DFT results

TiO2 (101) [I4_1/amd] with a rhombohedral KLuS2 (0001) overlayer by r2SCAN+rVV10 with HSE06 band edges -> valence offset (film less substrate) 3.14 eV, conduction offset (film less substrate) 2.83 eV
monoclinic V2O5 (001) with a rhombohedral Bi2Se3 (0001) overlayer by r2SCAN+rVV10 with HSE06 band edges -> valence offset (film less substrate) 2.44 eV, conduction offset (film less substrate) -0.176 eV
half-Heusler DyNiSb (110) with a hexagonal BN (0001) overlayer by r2SCAN+rVV10 with HSE06 band edges (remark: 4f levels left out) -> valence offset (film less substrate) -3.78 eV, conduction offset (film less substrate) 1.31 eV
tetragonal CdZnTe2 (100) [zincblende (110)] with a tetragonal BaSrTi2O6 (100) [perovskite (110)] overlayer by r2SCAN+rVV10 with HSE06 band edges -> valence offset (film less substrate) -2.67 eV, conduction offset (film less substrate) -0.89 eV